First-principles data

BeCN2 in I-42d (at 12 GPa) was studied in evGW0@PBEsol, where its theoretical band gap Eg equals 6.65 eV.
Bi3SbSe4Te2 in Cm was studied in HSE06+D3(BJ), where its theoretical band gap Eg equals 0.38 eV.
Within r2SCAN, MnCr2VTe6 in R-3 is found to have a shear modulus of 25 GPa and an E of 64 GPa.
Within r2SCAN, Ba(O2)2 in C2 is found to have an average atomic basin volume of barium from Bader analysis of 23.9 Å^3 and an average atomic basin volume of oxygen from Bader analysis of 13.3 Å^3.
Within HSE06, In4GaN5 in I4/m (+0.8% uniaxial strain along [100]) is found to have a c-axis length of 4.574 angstrom, a volumetric mass density of 8.322 g/cm³, an average nearest-neighbour interatomic distance of 2.216 angstrom, a shortest bond length from N to its first coordination sphere of 2.157 angstrom, a first-shell N bond distance (max.) of 2.427 angstrom and an average Poisson strain of -0.237 %.
Within WC, CuLaPd in P-62m is found to have a D(E) averaged from about 0.2 eV below to about 0.2 eV above EF of 0.531 states/eV per atom.
Within r²SCAN+U, Rb4Fe2O5 in C2/c is found to have a square root of the a-axis mean-square displacement of Rb at 298 K of 0.139 angstrom, a b-axis RMS displacement of Rb at 298 K of 0.138 angstrom, a u_rms of Rb along c at 298 K of 0.147 angstrom, a square root of the a-axis mean-square displacement of Fe at 298 K of 0.113 angstrom, a b-axis RMS displacement of Fe at 298 K of 0.096 angstrom and a u_rms of Fe along c at 298 K of 0.113 angstrom.
Cu2ZnSnSe3S in Cm was studied in r2SCAN, where its phonon free energy at 50 K equals 28 meV atom⁻¹, its phonon free energy at 100 K equals 23 meV atom⁻¹, its phonon free energy at 200 K equals 1 meV atom⁻¹, its phonon free energy at 298 K equals -32 meV atom⁻¹, its phonon free energy at 600 K equals -176 meV atom⁻¹ and its phonon free energy at 1000 K equals -427 meV atom⁻¹.
Within r2SCAN, CrNb4S8 in P63/mmc is found to have a centroid of the Cr-projected phonon DOS of 221 cm⁻¹, a centroid of the Nb-projected phonon DOS of 213 cm⁻¹ and a centroid of the S-projected phonon DOS of 301 cm⁻¹.
γII-Li2FeSiO4 was studied in r²SCAN+U, where its shear modulus equals 46.1 GPa, its E equals 118 GPa, its Poisson's ratio ν equals 0.28, its volumetric mass density equals 3.21 g/cm³, its bulk modulus B equals 79.7 GPa and its universal anisotropy index A^U equals 0.59.
Within PBEsol, Cs2H2FCl3 in Fmm2 (-2.4% uniaxial strain along [100]) is found to have a lowest Γ-point phonon frequency excluding acoustic modes (imaginary reported as negative) of 12.18 cm⁻¹, a mean high-frequency relative permittivity of 2.466 and a static refractive index n(0) averaged over directions of 1.570.
Mn2V3Te8 in C2/m was studied in r²SCAN+rVV10, where its 3d-projected electron count per Mn site in the occupied bands equals 5.5, its centre of gravity of the occupied Mn 3d states with respect to the Fermi energy equals -3.46 eV, its 3d-projected electron count per V site in the occupied bands equals 3.8, its centre of gravity of the occupied V 3d states with respect to the Fermi energy equals -1.54 eV, its 5s-projected electron count per Te site in the occupied bands equals 1.8 and its centre of gravity of the occupied Te 5s states with respect to the Fermi energy equals -11.19 eV.
InF4 in C2/m was studied in r²SCAN+rVV10, where its hull distance equals 114 meV atom⁻¹, its cohesive energy (E_coh) equals 3.42 eV atom⁻¹ and its volumetric mass density equals 4.06 g/cm³.
Within r²SCAN shifted to the HSE06 gap, MgV2Co3Sb3 in Cc is found to have an index of refraction at 5° to the a-axis for a wavelength of 589 nm of 5.78, a refractive index at 589 nm for light polarized nearly perpendicular to the ab plane of 5.94 and an index of refraction for b-polarized light (589 nm) of 6.05.
MnSn3O8 in R-3m (on the lattice of MnPt3O8) was studied in HSE06+BSE, where its binding energy of the lowest zero-momentum exciton equals 1.351 eV and its spectral position of the lowest-energy bright exciton equals 2.424 eV.
Within r2SCAN, a random solid solution of Ca2RuSbO7 in Fd-3m is found to have a heat of formation of -2.14 eV atom⁻¹.
Within r²SCAN+rVV10, Ba5As2OSe in Cmc21 is found to have an electron DOS mass mde of 0.43 m_0, an effective density of states in the conduction band at 300 K of 7.2e+18 cm⁻³, a gap to the next-higher conduction band of 0.59 eV, an effective hole mass of 0.47 m_0, a mdh* of 0.63 m_0 and an effective density of states in the valence band at 300 K of 1.2e+19 cm⁻³.
Within r²SCAN+rVV10, tetragonal Rb2TeBr6 in I4/m is found to have an EFG Vzz (Rb) of -0.92 ×10²¹ V/m², a ηQ(Rb) of 0.00, an abs(CQ) for Rb of 2.98 MHz, a highest-frequency Rb NQR line of 1.49 MHz, an EFG Vzz (Te) of 1.11 ×10²¹ V/m² and a ηQ(Te) of 0.00.
Sr2Hf2S7 in C2/m was studied in HSE06, where its theoretical band gap Eg equals 0.74 eV.
CrB-type YSi in Cmcm was studied in HSE06, where its atomic volume equals 21.5 Å^3/atom.
Within r2SCAN, RbPd2F5 in Imma is found to have a hole effective mass along the a axis of 0.46 m_0, a mh* (∥ c) of 12 m_0 and a hole effective mass along the b axis of 18 m_0.
Within r2SCAN, ZrW2B4 in Immm is found to have an interband ε2 averaged over 800–2500 nm of 43.
Within HSE06, Ba3PtAu2Sb3 in R32 is found to have a D(E) averaged from about 0.2 eV below to about 0.2 eV above EF of 0.174 states/eV per atom, a G_VRH of 26.07 GPa, a modulus of elasticity (Hill average) of 67.24 GPa, an elastic stiffness coefficient c11 of 111.7 GPa, an elastic stiffness coefficient c12 of 61.26 GPa and an elastic stiffness coefficient c13 of 20.21 GPa.
Within r2SCAN, La3YO6 in Ia-3 is found to have a shear modulus of 45.9 GPa, an E of 123 GPa, a Poisson's ratio ν of 0.33, a volumetric mass density of 5.70 g/cm³, a bulk modulus B of 123 GPa and a universal anisotropy index A^U of 0.09.
Sc2Pt3Al5 in Cmc21 was studied in r2SCAN, where its theoretical fundamental gap including spin–orbit effects equals 0.00 eV.
Within rMS-RPBEl, Sc2S2Se in R-3m (remark: doubtful: it includes the strain energy of another functional's geometry) is found to have a heat of formation of -1.77 eV atom⁻¹.
Within r2SCAN, BaCu3Si2 in C2/m is found to have a real dielectric function ε1(633 nm) of -2.2 and an imaginary permittivity ε″ at 633 nm of 14.
NiAu2 in Cmmm (Amm2 order) was studied in r2SCAN, where its relative energy vs. I4/mmm ordering equals 43.46 meV atom⁻¹.
NaBi2TaO6 in R3 was studied in mBEEF, where its conduction-band effective mass equals 1.05 m_0.
Within rVV10, As4SOSe4 in Cm is found to have a theoretical band gap Eg of 0.72 eV.
Bi in dilute solid solution in Sc3Hf5N8 in R-3m was studied in r2SCAN, where its enthalpy of dissolution per Bi atom equals 5.71 eV, its enthalpy of solution of Bi at saturation equals 5.71 eV and its ΔV per Bi atom equals 10.3 Å^3.
Within r2SCAN, YMg4Rh in Pmma is found to have a Mg–Rh nearest-neighbor distance of 2.64 angstrom and an Y–Rh nearest-neighbor distance of 2.73 angstrom.